{"compound": "I₄Li₂Pd", "space_group": "I4/m, No. 87", "method": "r2SCAN+rVV10", "volume of the conventional unit cell [Å³]": 447.9, "number of atoms in the cell": 14, "volume per atom [Å³]": 31.99}